First-principles data

the interface between Na (110) and RhSi (110) (FeSi type) was studied in r2SCAN+rVV10, where its ideal work of separation (W_sep) equals 1.56 J m⁻², its W_adh (upper limit 2 × metal surface energy) equals 0.53 J m⁻², its contact angle θ equals 0 deg and its interfacial separation equals 1.74 Å.
Within r2SCAN+rVV10, P42/mnm Ti2N(110) on C2/m Ni3Sn4(20-1) is found to have a separation work of 3.72 J m⁻², a minimum atom–atom distance between film and substrate of 2.38 Å and a work function difference (Ti₂N minus Ni₃Sn₄) of -1.02 eV.
CaO (100)/NaH (100) was studied in r2SCAN+rVV10, where its separation work equals 1.03 J m⁻², its minimum atom–atom distance between film and substrate equals 2.39 Å and its potential step due to the interface dipole equals -0.279 eV.
Nb₂C (011)/Hg₂GeSe₄ (001) was studied in r2SCAN+rVV10 (remark: this method failed a lab check: work of separation), where its separation work equals 2.29 J m⁻².
Within r2SCAN+rVV10, F-43m ZnSe(110) on Pm-3m Mg3NF3(100), fit 2 is found to have a separation work of 0.583 J m⁻², a minimum atom–atom distance between film and substrate of 2.10 Å and a potential step due to the interface dipole of 1.29 eV.
Within r2SCAN+rVV10, Pmmn RuB2(001) on P2/c GdTaO4(11-1) (remark: this method failed a lab check: work of separation) is found to have a separation work of 1.24 J m⁻².
BaTiF₆ (01-12)/cubic CdS (110) was studied in r2SCAN+rVV10, where its separation work equals 0.36 J m⁻², its minimum atom–atom distance between film and substrate equals 2.30 Å and its potential step due to the interface dipole equals -0.41 eV.
Within r2SCAN+rVV10, P213 FeSi(100) on P-3m1 Er2O2Se(0001) is found to have a separation work of 1.63 J m⁻², a minimum atom–atom distance between film and substrate of 1.81 Å and a potential step due to the interface dipole of 1.17 eV.
Cmcm FeAl6(001) on P63/mmc Mg(0001) was studied in r2SCAN+rVV10, where its separation work equals 1.48 J m⁻², its minimum atom–atom distance between film and substrate equals 2.65 Å and its work function difference (FeAl₆ minus Mg) equals 0.597 eV.
Within r2SCAN+rVV10, BaMgF₄ (010)/InP (110) is found to have a separation work of 0.688 J m⁻², a minimum atom–atom distance between film and substrate of 2.33 Å and a potential step due to the interface dipole of -1.06 eV.
Within r2SCAN+rVV10, Zn₂SnO₄ (001) [spinel (100)]/Ba₂PdF₆ (100) is found to have a separation work of 1.33 J m⁻², a minimum atom–atom distance between film and substrate of 2.09 Å and a potential step due to the interface dipole of 1.62 eV.
Fd-3m MgAl2O4(110) on P31c Si3N4(10-10) was studied in r2SCAN+rVV10, where its separation work equals 3.14 J m⁻², its minimum atom–atom distance between film and substrate equals 1.62 Å and its potential step due to the interface dipole equals -1.95 eV.
HfS₂ (0001)/Cs₂ZrCl₆ (111) was studied in r2SCAN+rVV10, where its separation work equals 0.257 J m⁻², its minimum atom–atom distance between film and substrate equals 3.71 Å and its potential step due to the interface dipole equals 0.174 eV.
Within r2SCAN+rVV10, MgSe (100)/La₂GeI₂ (0001), fit 2 is found to have a separation work of 0.246 J m⁻², a minimum atom–atom distance between film and substrate of 3.50 Å and a potential step due to the interface dipole of 0.177 eV.
Within r2SCAN+rVV10, ThO₂ (111)/Ac₂O₃ (0001) is found to have a separation work of 2.28 J m⁻², a minimum atom–atom distance between film and substrate of 2.43 Å and a potential step due to the interface dipole of 0.965 eV.
Zr₃AlN (001)/BaZrO₃ (110) was studied in r2SCAN+rVV10 (remark: this method failed a lab check: work of separation), where its separation work equals 2.09 J m⁻².
Within r2SCAN+rVV10, AlP (110)/RbYS₂ (0001) is found to have a separation work of 0.24 J m⁻², a minimum atom–atom distance between film and substrate of 3.69 Å and a potential step due to the interface dipole of 2.44 eV.
Within r2SCAN+rVV10, Fd-3m ZrW2(111) on Fm-3m Pd(111) is found to have a separation work of 5.68 J m⁻², a minimum atom–atom distance between film and substrate of 2.64 Å and a work function difference (ZrW₂ minus Pd) of -0.39 eV.
Cr₂AlC (0001)/Au (100), fit 4 was studied in r2SCAN+rVV10, where its separation work equals 3.81 J m⁻², its minimum atom–atom distance between film and substrate equals 2.62 Å and its work function difference (Cr₂AlC minus Au) equals -0.484 eV.
Ru (0001)/MoSi₂ (001) was studied in r2SCAN+rVV10, where its separation work equals 4.84 J m⁻², its minimum atom–atom distance between film and substrate equals 2.31 Å and its work function difference (Ru minus MoSi₂) equals 0.582 eV.
Co₂Si (100)/BaNiF₆ (10-10) was studied in r2SCAN+rVV10 (remark: this method failed a lab check: work of separation), where its separation work equals 1.68 J m⁻².
TiSi₂ (001) (Cmcm)/Mo₃Si (100), fit 2 was studied in r2SCAN+rVV10, where its separation work equals 3.75 J m⁻², its minimum atom–atom distance between film and substrate equals 2.40 Å and its work function difference (TiSi₂ minus Mo₃Si) equals 0.501 eV.
LaCuO₃ (01-12)/InGa₃N₄ (010) [wurtzite (11-20)] was studied in r2SCAN+rVV10 (remark: this method failed a lab check: work of separation), where its separation work equals 2.92 J m⁻².
GaAs (110)/KDyS₂ (10-14) was studied in r2SCAN+rVV10, where its separation work equals 0.54 J m⁻², its minimum atom–atom distance between film and substrate equals 2.43 Å and its potential step due to the interface dipole equals 1.34 eV.